Calculated properties

compound  space group  functional  result
Hf3In4  P4/mbm, no. 127  DFT-r2SCAN  plasma frequency 2.18 eV; rms Fermi velocity 2.36 ×10⁵ m/s; resistivity times mean free path 27.7 ×10⁻¹⁶ Ω m²; lowest plasma frequency 2.01 eV; highest plasma frequency 2.47 eV; resistivity times mean free path along best axis 24.1 ×10⁻¹⁶ Ω m²
YbRh2Si2  I4/mmm  DFT-r2SCAN  plasma frequency 3.99 eV; rms Fermi velocity 3.72 ×10⁵ m/s; resistivity times mean free path 14.8 ×10⁻¹⁶ Ω m²; lowest plasma frequency 3.53 eV; highest plasma frequency 4.78 eV; resistivity times mean free path along best axis 10.9 ×10⁻¹⁶ Ω m²
ordered BaMgGe0.5Si0.5  P4mm, no. 99  DFT-r2SCAN  plasma frequency 1.19 eV; rms Fermi velocity 4.37 ×10⁵ m/s; resistivity times mean free path 160 ×10⁻¹⁶ Ω m²; lowest plasma frequency 0.77 eV; highest plasma frequency 1.35 eV; resistivity times mean free path along best axis 131 ×10⁻¹⁶ Ω m²
Pt3CuB  R-3m, no. 166  DFT-r2SCAN  plasma frequency 5.26 eV; rms Fermi velocity 5.40 ×10⁵ m/s; resistivity times mean free path 11.0 ×10⁻¹⁶ Ω m²; lowest plasma frequency 5.18 eV; highest plasma frequency 5.29 eV; resistivity times mean free path along best axis 10.7 ×10⁻¹⁶ Ω m²
Pr2Co3Ge5  Ibam, no. 72  DFT-r2SCAN  plasma frequency 2.52 eV; rms Fermi velocity 2.77 ×10⁵ m/s; resistivity times mean free path 24.0 ×10⁻¹⁶ Ω m²; lowest plasma frequency 2.43 eV; highest plasma frequency 2.64 eV; resistivity times mean free path along best axis 23.0 ×10⁻¹⁶ Ω m²
La7NiRh4  Cm, no. 8  DFT-r2SCAN  plasma frequency 2.48 eV; rms Fermi velocity 3.15 ×10⁵ m/s; resistivity times mean free path 27.2 ×10⁻¹⁶ Ω m²; lowest plasma frequency 2.32 eV; highest plasma frequency 2.70 eV; resistivity times mean free path along best axis 23.2 ×10⁻¹⁶ Ω m²
Y6Ni2Pd  Immm, no. 71  DFT-r2SCAN  plasma frequency 1.53 eV; rms Fermi velocity 1.65 ×10⁵ m/s; resistivity times mean free path 38.3 ×10⁻¹⁶ Ω m²; lowest plasma frequency 1.30 eV; highest plasma frequency 1.66 eV; resistivity times mean free path along best axis 32.4 ×10⁻¹⁶ Ω m²
Sr5LaZn6  Cmmm, no. 65  DFT-r2SCAN  plasma frequency 3.44 eV; rms Fermi velocity 4.66 ×10⁵ m/s; resistivity times mean free path 21.2 ×10⁻¹⁶ Ω m²; lowest plasma frequency 2.80 eV; highest plasma frequency 3.92 eV; resistivity times mean free path along best axis 17.0 ×10⁻¹⁶ Ω m²
CoCuZnGa  P4mm  DFT-r2SCAN  plasma frequency 5.18 eV; rms Fermi velocity 6.12 ×10⁵ m/s; resistivity times mean free path 12.2 ×10⁻¹⁶ Ω m²; lowest plasma frequency 4.67 eV; highest plasma frequency 5.42 eV; resistivity times mean free path along best axis 11.4 ×10⁻¹⁶ Ω m²
Ti2AsSe2  R-3m  r2SCAN+rVV10  plasma frequency 3.08 eV; rms Fermi velocity 3.86 ×10⁵ m/s; resistivity times mean free path 21.1 ×10⁻¹⁶ Ω m²; lowest plasma frequency 1.50 eV; highest plasma frequency 3.62 eV; resistivity times mean free path along best axis 15.5 ×10⁻¹⁶ Ω m²
Ba2PdPt4Sn3  P-4m2, no. 115  DFT-r2SCAN  plasma frequency 4.13 eV; rms Fermi velocity 5.39 ×10⁵ m/s; resistivity times mean free path 16.1 ×10⁻¹⁶ Ω m²; lowest plasma frequency 2.61 eV; highest plasma frequency 4.70 eV; resistivity times mean free path along best axis 12.6 ×10⁻¹⁶ Ω m²
Nb5Cr4Ru  P4/mmm, no. 123  DFT-r2SCAN  plasma frequency 5.23 eV; rms Fermi velocity 4.90 ×10⁵ m/s; resistivity times mean free path 9.77 ×10⁻¹⁶ Ω m²; lowest plasma frequency 4.31 eV; highest plasma frequency 5.63 eV; resistivity times mean free path along best axis 8.26 ×10⁻¹⁶ Ω m²
La2Ir4SnSb3  P-4m2  DFT-r2SCAN  plasma frequency 3.53 eV; rms Fermi velocity 4.09 ×10⁵ m/s; resistivity times mean free path 17.7 ×10⁻¹⁶ Ω m²; lowest plasma frequency 2.85 eV; highest plasma frequency 3.82 eV; resistivity times mean free path along best axis 15.4 ×10⁻¹⁶ Ω m²
KEuPd4  F-43m, no. 216  DFT-r2SCAN  plasma frequency 3.06 eV; rms Fermi velocity 2.69 ×10⁵ m/s; resistivity times mean free path 18.4 ×10⁻¹⁶ Ω m²; spin polarisation of current -18 %
Zr5AlSb2  I4/mcm, no. 140  DFT-r2SCAN  plasma frequency 2.72 eV; rms Fermi velocity 3.46 ×10⁵ m/s; resistivity times mean free path 24.9 ×10⁻¹⁶ Ω m²; lowest plasma frequency 1.86 eV; highest plasma frequency 3.92 eV; resistivity times mean free path along best axis 13.3 ×10⁻¹⁶ Ω m²
Sc12Cu6Ga  Im-3, no. 204  DFT-r2SCAN  plasma frequency 1.72 eV; rms Fermi velocity 2.12 ×10⁵ m/s; resistivity times mean free path 40.9 ×10⁻¹⁶ Ω m²